Computed values

Calculations on BaSrZr₂S₆ (P-6m2) with PET-OMAD-S (machine-learned potential) yield a unit cell volume of 239.0 Å³, a number of formula units Z of 1 and a volume per atom of 23.90 Å³.

With r²SCAN, we obtain for La₂Sc (P-62m) a unit cell volume (Z = 3) of 297.1 Å³ and a volume per atom of 33.01 Å³.